crystal, space group, method, remark, result
Ca2H2S3, P-3m1, DFT-r2SCAN, -, total spin moment 0.00 μB per formula unit
Ce4NiSb4, I-42m, DFT (LDA), -, magnetic moment 2.63 μB per formula unit
CeRu3C, Pm-3m, DFT-r2SCAN, -, total magnetic moment 0.00 μB per formula unit
MgNiSn2O6, R3, DFT-PBEsol, another spin order may be lower, total magnetic moment 2.0 μB per formula unit
ScZrMn3Co, Amm2, DFT-r2SCAN, -, total moment μ_tot 0.00 μB per formula unit
Th3P2N2, I2_13, DFT-r2SCAN, -, magnetic moment per formula unit 0.00 μB
Li2MnV3O8, R3m, PBE+U, another spin order may be lower, total magnetic moment 8.00 μB per formula unit
BaCo2NbN3, P2_1/c, DFT-r2SCAN, -, total spin moment per formula unit 0.00 μB